DFT results

Formula	Space group	Functional	Cell volume (20 atoms) [Å³]
MgSnO3	Pca21	PBEsol	219.8